Computed values

MgTlBiCl6 in P312, +1.2% biaxial strain in the (11-20) plane
functional: r2SCAN
atomic volume: 32 Å3/atom

zinc molybdate (ZnMoO₄) in P2₁/c, monoclinic, (010) facet, slab thickness = 10.2 Å
functional: HSE12
computed bandgap: 5.8 eV
lab value: bulk ZnMoO4 (wolframite, P2/c): band gap 3.22 eV

Y₂BiO₂(001) (I4/mmm)/Ag₂ZnSiS₄(010) (Pc) interface
functional: r²SCAN+rVV10
remark: this method failed a lab check: work of separation
interfacial work of separation: 1.67 J m-2

Cs₂CaZnAs₂ in Ibam, orthorhombic
functional: r²SCAN+rVV10
computed bandgap: 1.2 eV

aluminum nitride (AlN), substitutional Gd on the Al site (GdAl)
functional: r²SCAN with HSE06 band edges
free-to-bound emission linewidth at 300 K (electron capture in charge state +1): 0.55 eV

Ba₄Nb₁.₂₅Ta₀.₇₅O₉ in P6₃/m, hexagonal, random alloy
functional: r2SCAN
mean nearest-neighbor Nb–O bond distance: 2.03 Å
mean nearest-neighbor Ta–O bond distance: 2.02 Å

Sc₅Cr₂C₇ in Cmmm, orthorhombic
functional: r2SCAN
elastic shear modulus: 104 GPa
modulus of elasticity: 255 GPa
ν: 0.22
density ρ: 4.17 g/cm^3
incompressibility K: 154 GPa
AU: 0.75

ordered chalcopyrite zinc tin phosphide, +2% biaxial (001) strain at constant perpendicular cell length
functional: B3LYP
computed bandgap: 1.7 eV
lab value: unstrained ZnSnP2 (I-42d): band gap 1.45 eV (298 K)

Ge₀.₆₃₃Pt₀.₃₆₇Te in Fm3̄m, cubic, random alloy
functional: r²SCAN+rVV10
mean nearest-neighbor Ge–Te bond distance: 2.92 Å
mean nearest-neighbor Pt–Te bond distance: 2.80 Å

Rb₂CuBr₂Cl₂ in Cmce, orthorhombic, temperature: 300 K
functional: r²SCAN+rVV10
κL,a: 0.52 W/m-K
κL along b: 0.96 W/m-K
LTC along the c-axis: 0.99 W/m-K

iron pyroborate (Fe₂B₂O₅) in P1̄, triclinic
functional: r²SCAN+U
average Bader volume per Fe atom: 9.9 Å³
average Bader volume per B atom: 1.5 Å³
average Bader volume per O atom: 13.7 Å³

scheelite zirconium germanate
functional: LDA
lowest zone-center optical phonon frequency (negative if imaginary): 170.1 1/cm

BaLa2PtO5 in P4/mbm
functional: r²SCAN with HSE06 band edges
remark: only lower bounds
p-type Fermi-level pinning energy relative to the valence band maximum: 0.10 eV
n-type pinning energy below the conduction band minimum: 1.72 eV

2H-MoSeS in P63mc, S on Mo's site, in the growth that favours it most
functional: r²SCAN+rVV10 with HSE06 band edges
remark: further charges may be stable
E_form at the VBM (q = +1): 4.04 eV
E_form at the VBM (q = 0): 3.85 eV
E_form at the VBM (q = -1): 4.60 eV
E_form at the VBM (q = -2): 5.90 eV

ZrNH in P4₂/mmc, tetragonal
functional: OFR2
N(E) within ~0.4 eV of EF: 0.121 states/eV per atom
energy relative to the F4̄3m ordering: 251.3 meV atom⁻¹

CaB₄O₆F₂ in P1̄, triclinic
functional: r2SCAN
C44: 7.2 GPa
C55: 9.9 GPa
C66: 65.6 GPa
C14: -7.1 GPa
C15: 2.9 GPa
C16: -18.0 GPa

Ta₂W₃S₁₀ in Cm, monoclinic
functional: r²SCAN+D3(BJ)
mean layer spacing: 6.071 Å

Nb4ZnInC2 in P-6m2
functional: r2SCAN
average Bader volume per Nb atom: 14.2 Å³
average Bader volume per Zn atom: 19.1 Å³
average Bader volume per In atom: 23.0 Å³
average Bader volume per C atom: 11.3 Å³

Cs₃Hf₂P₅S₁₈ in Cc, monoclinic
functional: r²SCAN+rVV10
energy above hull (E_hull): 0.0 meV atom⁻¹
E_coh: 4.11 eV per atom
density ρ: 3.16 g/cm^3
formation energy per atom including spin-orbit coupling: -0.940 eV per atom

Zn₃BeS₄ in I4̄2m, tetragonal, vacancy-mediated Zn self-diffusion, ion charge: 2, path: the easiest
functional: r²SCAN on a learned potential's paths
migration energy: 1.11 eV

Mg₂YAu₂ in I4/mmm, tetragonal
functional: MACE-MPA-0 (machine-learned potential)
lowest zone-center optical phonon frequency (negative if imaginary): 57.38 1/cm

TlBiS2 in R-3m, wavelength: 850, thickness: 1500, diameter: 20, bias: 2, gap: HSE06, bands: hse06
functional: HSE06, with r²SCAN's spin-orbit correction
computed energy gap of the photodiode's absorbing layer: 0.30 eV

Rb₂SrCd₂O₄ in C2/m, monoclinic
functional: r²SCAN shifted to the HSE06 gap
refractive index for 589 nm light polarised at an angle of 20° to the a-axis: 1.85
refractive index nb at 589 nm: 1.87
index of refraction at 589 nm for light polarized 59° from the c-axis: 2.06

Mg₂ZnP₂ in P3m1, trigonal
functional: r2SCAN
no: 3.024
refractive index for light polarized along the c axis: 3.097